{"compound": "U2O2Te", "space_group": "#139", "method": "r²SCAN", "U-site μ_spin magnitude (incl. SOC) [Bohr magnetons]": 2.13, "net spin magnetisation including spin-orbit coupling [μB per formula unit]": 5.76}
{"compound": "MnPtTiO6", "space_group": "P-31c", "method": "r²SCAN+U", "Mn-site μ_spin magnitude (incl. SOC) [Bohr magnetons]": 2.63}
{"compound": "Li3UNp3S8", "space_group": "#166", "method": "r²SCAN", "U-site μ_spin magnitude (incl. SOC) [Bohr magnetons]": 1.94, "Np-site μ_spin magnitude (incl. SOC) [Bohr magnetons]": 3.45, "net spin magnetisation including spin-orbit coupling [μB per formula unit]": 13.49}
{"compound": "Yb2Cr2C3", "space_group": "#12", "method": "r²SCAN", "Cr-site μ_spin magnitude (incl. SOC) [Bohr magnetons]": 0.68}
{"compound": "UPH", "space_group": "#187", "method": "r²SCAN", "U-site μ_spin magnitude (incl. SOC) [Bohr magnetons]": 1.48, "net spin magnetisation including spin-orbit coupling [μB per formula unit]": 1.87}
{"compound": "NaFe4Sb12", "space_group": "Im-3", "method": "r²SCAN", "Fe-site μ_spin magnitude (incl. SOC) [Bohr magnetons]": 1.64}
{"compound": "Sr2CdReO6", "space_group": "#12", "method": "r²SCAN", "Re-site μ_spin magnitude (incl. SOC) [Bohr magnetons]": 0.39}
{"compound": "MoPt2Cu", "space_group": "#47", "method": "r²SCAN", "Mo-site μ_spin magnitude (incl. SOC) [Bohr magnetons]": 0.38}
{"compound": "TaMnCo4", "space_group": "#216", "method": "r²SCAN", "Ta-site μ_spin magnitude (incl. SOC) [Bohr magnetons]": 0.46, "Mn-site μ_spin magnitude (incl. SOC) [Bohr magnetons]": 3.59, "Co-site μ_spin magnitude (incl. SOC) [Bohr magnetons]": 1.67, "net spin magnetisation including spin-orbit coupling [μB per formula unit]": 9.11}
{"compound": "Mn5Sb4", "space_group": "I4/m", "method": "r²SCAN", "Mn-site μ_spin magnitude (incl. SOC) [Bohr magnetons]": 3.92, "net spin magnetisation including spin-orbit coupling [μB per formula unit]": 11.08}
{"compound": "Tl2Cu3PdF12", "space_group": "C2", "method": "r²SCAN", "Cu-site μ_spin magnitude (incl. SOC) [Bohr magnetons]": 0.77}